r²SCAN gives Pb₂GeSSe₂ [Imm2] (lattice fixed to that of Pb₂SnSSe₂) a lowest ω_opt(Γ) (< 0 if imaginary) of -116.0 cm^-1.
HSE predicts that chalcopyrite MgSiAs2 [I-42d] (+1.5% biaxial strain in the (001) plane) has a lowest ω_opt(Γ) (< 0 if imaginary) of 86.14 cm^-1.
GGA-PBEsol predicts that CAS2 [P3̄] has a lowest ω_opt(Γ) (< 0 if imaginary) of 114.9 cm^-1, a direction-averaged optical dielectric constant of 2.690, a directionally averaged long-wavelength refractive index of 1.640 and an optical anisotropy Δn (ne − no) of 0.008. Experiment gives CaAl2Si2O8 (anorthite, P-1) a refractive index of 1.584 (at 589 nm, single listed index) and a size of the birefringence of 0.013 (at 589 nm, approximate value).
r²SCAN predicts that IrSiSe [P2₁/c] has a lowest ω_opt(Γ) (< 0 if imaginary) of 108.6 cm^-1, a lattice thermal conductivity at 300 K, averaged over x, y and z of 24.60 W/(m·K) and a direction-averaged lattice contribution to the thermal conductivity at 300 K with every element isotopically pure of 25.22 W/(m·K).
GGA-PBEsol gives Sn₂GeSi₅ [R3m] a lowest ω_opt(Γ) (< 0 if imaginary) of 42.61 cm^-1.
HSE predicts that AgBS₂ [C2/m] has a lowest ω_opt(Γ) (< 0 if imaginary) of 67.59 cm^-1.
SOGGA gives CsAlSe₂ [C2/c] a lowest ω_opt(Γ) (< 0 if imaginary) of 31.40 cm^-1.
HSE gives ZnPt₂Si₂ [C2/m] a lowest ω_opt(Γ) (< 0 if imaginary) of 63.24 cm^-1.
optB88-vdW predicts that Rb₂TeBr₄ [I4/mmm] (lattice fixed to that of Rb₂SeBr₄) has a lowest ω_opt(Γ) (< 0 if imaginary) of 18.76 cm^-1.
r²SCAN predicts that Li₄Br₂IClF₄ [Amm2] has a lowest ω_opt(Γ) (< 0 if imaginary) of -213.5 cm^-1.
r²SCAN predicts that La₂PdZnAs₂O₂ [P4̄m2] ((110)-plane biaxial strain: +0.8%) has a lowest ω_opt(Γ) (< 0 if imaginary) of 50.74 cm^-1.
GGA-PBEsol gives Cd₄ZnS₃Se₂ [Imm2] a lowest ω_opt(Γ) (< 0 if imaginary) of 35.21 cm^-1.